Calculated properties

r2SCAN run on magnesium mercury zinc sulfide (Mg₂HgZnS₄) [I4̄2m, #121] finished: position of the strongest Raman peak = 50 1/cm, strongest Raman peak area as % of total spectral area = 31, scattering efficiency of the most intense Raman band = 470 ×10⁻⁹ per cm per sr, total Raman efficiency S_tot = 1500 ×10⁻⁹ per cm per sr, mean optical dielectric constant = 5.08
r2SCAN+U run on magnesium cobalt oxide (MgCoO₂) [P2₁/m, #11] finished: Pugh's ductility index (B/G) = 1.72, P-wave velocity VP = 7.94 km/s, transverse elastic wave velocity vt = 4.54 km/s, average speed of sound = 5.04 km/s, ΘD = 709 K, κ_min = 2.1 W/(m·K)
r2SCAN+rVV10 shifted to the HSE06 gap run on ZnSnSbP [I2₁2₁2₁, #24] finished: theoretical offset of the absorption onset above the band gap = 0.18 eV, E_onset (direct absorption, α = 10/μm) = 1.72 eV, optical absorption coefficient for vertical transitions at a wavelength of 589 nm = 30 per μm, ideal solar cell efficiency η (thickness L = 0.5 μm, direct absorption) = 13.8 %
r2SCAN+rVV10 run on AgCuZnSiTe₄ [I4̄, #82] finished: ab-plane hole mass = 0.43 m_e, mh* (∥ c) = 0.44 m_e
r2SCAN+rVV10 run on bismuth nickel selenide (BiNi₂Se₂) [P6₃/mmc, #194] finished: relaxation strain of the exfoliated layer = -0.3 %, repeat distance per layer in the bulk = 7.60 Å, nearest atom-pair distance across the interlayer gap = 3.50 Å
r2SCAN run on Ca₂Ge₇O₁₆ [P4̄b2, #117] finished: ab-plane hole mass = 12 m_e, mh* (∥ c) = 7.3 m_e
QSGW with the vertex run on rubidium scandium telluride (RbScTe₂) [R3̄m, #166] finished: QP energy gap at the vertex-corrected QSGW level = 1.91 eV, minimum direct band gap from QSGW with vertex corrections = 2.57 eV
r2SCAN+rVV10 run on zirconium niobium carbide (Zr₅NbC₆) [C2/m, #12], point defect Bᵢ×, 36-atom supercell, referenced to the pure elements finished: formation energy = 2.43 eV
r2SCAN run on barium scandium tantalum sulfide (Ba₂ScTaS₆) [R3̄m, #166] finished: ab-plane hole mass = 0.62 m_e, mh* (∥ c) = 1.6 m_e
r2SCAN run on ScInAl2 [P4/mmm] finished: Sc 3d PDOS at EF (states/eV/Sc atom) = 0.57, In 5s PDOS at EF (states/eV/In atom) = 0.038, In 5p PDOS at EF (states/eV/In atom) = 0.17, Al 3p PDOS at EF (states/eV/Al atom) = 0.18
r2SCAN+rVV10 run on barium bismuth antimonide (Ba₈Bi₃Sb₂) [Cmmm, #65] finished: magnetic moment per atom = 0.07 μ_B/atom
PBEsol run on calcium lanthanum sulfide (CaLa₅S₈) [I4̄, #82] finished: near-Fermi-level density of states (DOS, window half-width ≈ 0.4 eV) = 0.522 states/eV per atom, VRH shear modulus G = 40.10 GPa, Hill-averaged Young's modulus = 102.9 GPa, c11 = 145.5 GPa, c12 = 43.34 GPa, c13 = 48.84 GPa
HSE06 with spin–orbit coupling run on KCu3Te2 [C2/m], holes finished: thermopower at 900 K for a doping level of 1e+18 cm⁻³ = 626 μV K⁻¹, thermopower at 900 K for a doping level of 1e+19 cm⁻³ = 429 μV K⁻¹, thermopower at 900 K for a doping level of 1e+20 cm⁻³ = 233 μV K⁻¹, thermopower at 900 K for a doping level of 1e+21 cm⁻³ = 67 μV K⁻¹
r2SCAN run on CeHf3O8 [P1], at 300 K finished: κ_lat (a axis) = 5.0 W/(m·K), b-axis lattice thermal conductivity = 5.3 W/(m·K), c-axis phonon thermal conductivity kph = 4.8 W/(m·K)
HSE06 run on lithium cadmium gallium selenide (LiCd₂GaSe₄) [I4̄2m, #121] finished: theoretical band gap Eg = 2.32 eV
r2SCAN run on calcium palladium zinc silicide (CaPdZnSi₂) [I4̄m2, #119] finished: bare Drude plasma energy = 5.24 eV, smallest principal value of unscreened ħω_p = 5.11 eV, lowest bulk plasmon energy = 15.30 eV, solar absorptance of an opaque sample = 47 %, light transmittance τv of a 10 nm layer = 38 %, spectral width of the hyperbolic regime = 0.00 eV
r2SCAN run on Sc-Rh-Ga-Al compound Sc₂Rh₄GaAl [P4/mmm, #123] finished: shear modulus = 92.6 GPa, E = 237 GPa, Poisson's ratio = 0.28, mass per unit volume = 8.40 g cm⁻³, hydrostatic bulk modulus = 180 GPa, universal anisotropy index A^U = 0.00
r2SCAN run on Zn3V2TeO10 [P21/c] finished: static relative permittivity = 12.6
AM05 run on lithium lanthanum telluride (LiLaTe₂) [P3̄m1, #164] finished: heat of formation = -1.33 eV atom⁻¹
PBEsol run on Cd₂ZnSSe₂ [Cmc2₁, #36] finished: average volume per atom = 24.9 A^3/atom
HSE06 run on barium strontium magnesium oxide (Ba₂SrMg₃O₆) [C2, #5] finished: average bond length from Ba to its 4 closest atoms = 2.670 Å, average bond length from Sr to its 4 closest atoms = 2.544 Å
r2SCAN run on RhSF [P3m1, #156] (remark: signs depend on the cell's orientation) finished: SHG coefficient d22 = 59.0 pm/V, SHG coefficient d31 = 26.6 pm/V, SHG coefficient d33 = -19.6 pm/V
r2SCAN run on half-Heusler ZrNiGe, T/K = 300 finished: wavenumber below which modes carry 50% of the heat in a polycrystal with 100 nm grains = 132 1/cm, wavenumber below which modes carry 90% of the heat in a polycrystal with 100 nm grains = 208 1/cm
HSE06 run on ordered In₀.₅Ga₀.₅Sb(110) surface [I4̄2d, #122], top layer Sb, then InGa, from the bulk band edges finished: surface electron affinity = 4.22 eV